formula, space group, case, method, result
baddeleyite-type TiO2, #14, -, r²SCAN, elastic constant (C46) 0.4 GPa
half-Heusler TiIrAs, -, -, r²SCAN, energy of formation -0.99 eV/atom
Tl3OI, #194, -, r²SCAN+rVV10, mean electron mass 0.29 m_e
C3H9ClGe, P21/m, -, rVV10, volume 10.9 Å³/atom
CaBr2·4H2O, #2, -, r²SCAN+rVV10, hole mass (at 10° from [011]) 0.92 m_e; hole mass (at 17° from [01−1]) 6.8 m_e; hole mass (at 17° from a) 25 m_e
Cs2GeSe3, #12, -, ensemble Monte Carlo (on r²SCAN's valleys corrected by HSE06), maximum drift velocity of electrons 0.23 10⁷ cm/s; field at which electrons reach 90% of their maximum velocity 810 kV/cm; electron mobility along the field by Monte Carlo 4 cm²/(V s); mean energy of electrons at 20 kV/cm 0.048 eV; mean velocity of electrons over their first 50 nm at 20 kV/cm 0.01 10⁷ cm/s; drift velocity of electrons at 20 kV/cm 0.0082 10⁷ cm/s
RbNpVO6, #5, -, r²SCAN+U, quadrupole coupling size (V) 7.39 MHz; highest NQR line (V) 1.55 MHz
Fe2B, Fddd, -, r²SCAN, elastic constant (C44) 145 GPa; elastic constant (C55) 126 GPa; elastic constant (C66) 119 GPa
Ca4Bi2O, I4/mmm, "(107) surface, ending in half a plane of CaBi2 over Ca, from the bulk band edges", r²SCAN+rVV10, surface electron affinity 2.48 eV
Dy3BeCrS7, #173, -, r²SCAN, electron density of states mass 4.9 m_e; effective density of conduction states at 300 K 2.7e+20 per cm³; distance to the next conduction band of its spin 0.00 eV; hole mass 0.98 m_e; hole density of states mass 1.5 m_e; effective density of valence states at 300 K 4.5e+19 per cm³
Al2SbAs, P-4m2, -, r²SCAN+rVV10, elongation of the equilibrium shape 1; flatness of the equilibrium shape 1.01; share of the equilibrium shape on its main form of face 64 %; mean surface energy of the equilibrium shape 0.82 J/m²; formation energy of a 5 nm particle -0.212 eV per atom; sphericity of the equilibrium shape 0.92
BaZn2Sn2O7, #139, -, r²SCAN shifted to the HSE06 gap, onset of direct absorption at 1 per μm 3.60 eV; computed onset above band gap 0.75 eV; onset of direct absorption at 10 per μm 4.53 eV; direct absorption at 589 nm 0.00 per μm; efficiency of an ideal solar cell 0.5 μm thick by direct absorption 0.7 %